Calculated properties

## HfRhCu4 (#216)
DFT-r2SCAN results
dNN(Cu–Cu): 2.39 Å
Hf–Cu nearest-neighbor distance: 2.82 Å
Rh–Cu nearest-neighbor distance: 2.82 Å

## Ba5Sr4In4 (#8)
DFT-r2SCAN results
Sr–In nearest-neighbor distance: 3.37 Å
Ba–In nearest-neighbor distance: 3.57 Å